Simulation summary

Compound; Symmetry; Method; Upper edge divided by lower edge of the lowest-frequency gap in the r2SCAN phonon spectrum (set to 1 without a gap); Zero-point vibrational energy (ZPVE) from the r2SCAN meta-GGA [meV/atom]; S_vib(298 K, r2SCAN) [J/(mol K)]
SrAl2Si2O8; P-3c1; r²SCAN, harmonic; 1.02; 91.6; 205
rhombohedral Sc8Ti9RhB36; R-3m, rhombohedral; r²SCAN, harmonic; 1.07; 97.1; 567